DFT results

crystal  symmetry  functional  volume of the unit cell [Å³]  number of atoms in the cell
orthorhombic Ti2Au2InGa3  Fmmm  HSE06  537.0  32